First-principles data

hexagonal GaAuSc in No. 189 was studied in HSE12s, where its calculated E_gap equals 0.00 eV.